Calculated properties

Task: estimate the DFT-r2SCAN result for amorphous Co54Fe31Hf15 (remark: a learned potential made the glass).
Answer: density 9.915 g/cm³, mean coordination 12.65, mean bond length 2.631 Å and formation energy -0.039 eV/atom

Task: estimate the r2SCAN+rVV10 result for orthorhombic Bi2Cs2KTl in Ibam.
Answer: energy above hull 3 meV/atom, cohesive energy 2.12 eV/atom, density 5.72 g/cm³ and formation energy with spin-orbit coupling -0.487 eV/atom

Task: estimate the r2SCAN shifted to the HSE06 gap result for rhombohedral N2Sr3 in R-3c.
Answer: calculated onset above band gap 0.21 eV, onset of direct absorption at 10 per μm 2.29 eV, direct absorption at 589 nm 7.3 per μm and efficiency of an ideal solar cell 0.5 μm thick by direct absorption 25.9 %

Q: What does DFT-r2SCAN give for monoclinic N2SeTe2Y4 in C2/m?
A: The energy above hull is 48 meV/atom, the cohesive energy is 5.55 eV/atom, the density is 5.45 g/cm³ and the formation energy with spin-orbit coupling is -1.867 eV/atom.

Q: What does DFT-PBEsol give for tetragonal Pt8V in I4/mmm (compare: elements)?
A: The volume in PBEsol is 14.72 Å³ per atom, the formation energy in PBEsol is -0.285 eV per atom and the largest moment on an atom in PBEsol is 0.00 μB.

Task: estimate the DFT-r2SCAN result for monoclinic Nb4TaTi in C2/m.
Answer: shear modulus 27.3 GPa, Young's modulus 77.5 GPa, Poisson ratio 0.42, density 9.31 g/cm³, hydrostatic bulk modulus 166 GPa and universal anisotropy index 2.1

Q: What does r2SCAN+U give for rhombohedral NiO6Sr3Zn in R-3c?
A: The mean Bader charge (Sr) is 1.59 e, the mean Bader charge (Zn) is 1.27 e, the mean Bader charge (Ni) is 1.48 e and the mean Bader charge (O) is -1.25 e.

Q: What does DFT-r2SCAN give for monoclinic GdO9Ta3 in C2/m (T = 600 K)?
A: The lattice thermal conductivity is 2.8 W/(m K), the isotopically pure lattice thermal conductivity is 2.8 W/(m K), the lattice thermal conductivity in 100 nm grains is 2.5 W/(m K), the lattice thermal diffusivity is 0.87 mm²/s, the isochoric heat capacity is 3.25 MJ/(m³ K) and the heat capacity weighted anharmonic linewidth percent of frequency is 5.7.

Q: What does HSE06+SOC give for the GaAs0.0625P0.3125Sb0.625/AlP heterojunction on a (110) Al0.55Ga0.45As substrate?
A: The electron barrier from the first layer into the second is -0.158 eV, the hole barrier from the first layer into the second is 1.57 eV, the calculated first layer's gap is 0.625 eV and the calculated second layer's gap is 2.04 eV.

Task: estimate the PET-OMat-S+D3(BJ) (machine-learned potential) result for Y2H2SeS3 in Pm (-0.75% uniaxial strain along [010]).
Answer: lowest optical phonon at the zone centre (negative if imaginary) 48.82 cm⁻¹

Experimentally, CSi (cubic, F-43m) has a surface ionisation energy of 7 eV (photoemission threshold).
Q: What does DFT-HSE06 give for 33R-CSi (01-12) (Si-terminated, with C (out of CSi) and Si beneath, from the bulk band edges)?
A: The surface ionization energy is 6.1 eV.

Task: estimate the DFT-r2SCAN result for monoclinic O6Sc3Zr in P21/m (T = 600 K) (remark: metallic, and in good metals electrons carry most of the heat; the lattice part leaves out scattering by electrons, so may be too high).
Answer: lattice thermal conductivity (a) 3.5 W/(m K), lattice thermal conductivity (b) 6.1 W/(m K) and lattice thermal conductivity (c) 4.3 W/(m K)